formula; symmetry; case; functional; remark; result
LaPt₂Sn₂; P2₁/m, monoclinic; -; DFT-r2SCAN; -; volume 22.8 Å3/atom
InSb₂Se₃; C2/m, monoclinic; -; r2SCAN+rVV10; -; "density 5.56 g/cm3; energy above the lowest-energy combination of other phases 88 meV atom⁻¹; E_coh per atom 3.05 eV per atom; N(EF) 0.01 per eV per atom"
Ag3(PF6)F2; C222; electrons; r2SCAN with spin–orbit coupling; -; "thermopower at 300 K for a doping level of 1e+18 cm⁻³ -465 μV K⁻¹; thermopower at 300 K for a doping level of 1e+19 cm⁻³ -270 μV K⁻¹; thermopower at 300 K for a doping level of 1e+20 cm⁻³ -104 μV K⁻¹; thermopower at 300 K for a doping level of 1e+21 cm⁻³ -23 μV K⁻¹"
La₂PdPt₆B; R3̄m, rhombohedral; -; DFT-r2SCAN; -; "principal EFG component Vzz at the La site 6.33 ×10²¹ V/m²; EFG asymmetry parameter η at the La site 0.00; unsigned quadrupole coupling constant (QCC) of La 31.6 MHz; highest zero-field quadrupole resonance frequency of the La nuclei 6.76 MHz; principal EFG component Vzz at the Pd site -11.5 ×10²¹ V/m²; EFG asymmetry parameter η at the Pd site 0.00"
Ta₃N₅; Cmcm, orthorhombic; C at the Ta position, site 8f at 0 0.13 0.56, in equilibrium with the phases into which the crystal would decompose; r2SCAN with HSE06 band edges; -; defect formation energy at mid-gap 4.83 eV
Nb₅Si₂Sb; I4/mcm, tetragonal; 121Sb Mössbauer spectrum; DFT-r2SCAN; -; "Sb Mössbauer shift δ (w.r.t. InSb) 2.86 mm/s; eQV_zz(Sb) -3.49 mm/s; principal EFG component Vzz at the Sb site 7.96 ×10²¹ V/m²; EFG asymmetry parameter η at the Sb site 0.00"
BaMgAg₂In₂; P3̄m1, trigonal; -; PET-MAD-S 1.6 (machine-learned potential); -; lowest zone-centre optic mode frequency (negative when imaginary) 41.24 cm-1
MgPt(BO₃)₂; R3̄, rhombohedral; -; DFT-r2SCAN; -; "minimum boron–oxygen bond distance d_min 1.37 Å; minimum platinum–oxygen bond distance d_min 2.02 Å; minimum magnesium–oxygen bond distance d_min 2.10 Å"
Ra₂ScTaO₆; Fm3̄m, cubic; -; DFT-r2SCAN; -; volume 14.5 Å3/atom
Na₃Sr(O₂)₄; Fmmm, orthorhombic; -; DFT-r2SCAN; -; "imaginary part of the interband dielectric function at 3 eV 0.00; imaginary part of the interband dielectric function at 5 eV 1.2"
AgVS2; P-6m2; -; DFT-r2SCAN; -; "principal EFG component Vzz at the Ag site -18.5 ×10²¹ V/m²; EFG asymmetry parameter η at the Ag site 0.00; principal EFG component Vzz at the V site -3.78 ×10²¹ V/m²; EFG asymmetry parameter η at the V site 0.60; unsigned quadrupole coupling constant (QCC) of V 4.75 MHz; highest zero-field quadrupole resonance frequency of the V nuclei 0.978 MHz"
LuGaF₆; R3̄, rhombohedral; -; DFT-PBEsol; doubtful: two programs disagree under PBEsol; "hole conductivity effective mass (directional harmonic mean) 4.831 m_0; VRH Poisson's ratio -0.117"